At the HSE06 level, Lu2Hf2O7 (Cm) shows a volume of the conventional unit cell (44 atoms) of 545.6 Å³.
At the r2SCAN level, As6HgSi3Zn2 (C2, #5) shows a cell volume (48 atoms) of 1070 Å³.